First-principles data

When TlPb2Bi (space group P4/mmm) is calculated with r2SCAN+rVV10, the magnetic moment is 0.00 μB per formula unit.
When CaMgBe4P4 (space group #119) is calculated with DFT (r2SCAN), the net moment is 0.00 μB/formula unit.
When TbNi2Ge2 (space group #139) is calculated with DFT-PBEsol (remark: other calculations of this phase find no net moment), the magnetic moment per formula unit is 6.02 μB.
We ran DFT-PBEsol on HfFe4Ag (space group F-43m) and found that its magnetic moment is 6.50 μB per formula unit.
We ran PBEsol+SOC on La2FeIr4Pb3 (space group P-4m2) (remark: another spin order may be lower) and found that its magnetic moment per formula unit is 2.94 μB.
When Fe5Ir3 (space group #166) is calculated with r2SCAN+rVV10 (remark: the magnetic order is undecided), the M_tot per f.u. is 16.22 μB.
We ran DFT (r2SCAN) on Np3Se4 (space group I-43d) and found that its M_tot per f.u. is 12.97 μB.
When SrIrF6 (space group #148) is calculated with DFT (r2SCAN), the total spin moment per formula unit is 1.00 μB.